First-principles data

tetragonal Ba2OTe in P4/nmm, V_O
functional: r²SCAN+rVV10 with HSE06 band edges
remark: further charges may be stable
photoluminescence linewidth at 300 K for recombination of a valence-band hole with the defect in charge state +1: 0.35 eV